Simulation summary

At the the RPA on the bulk modulus (on r2SCAN's orbitals) level, ReN (space group P63/mmc) shows a bulk modulus by the RPA of 363 GPa.
At the the RPA on the bulk modulus (on r2SCAN's orbitals) level, Hf3InN (space group No. 63) shows a bulk modulus by the RPA of 150 GPa.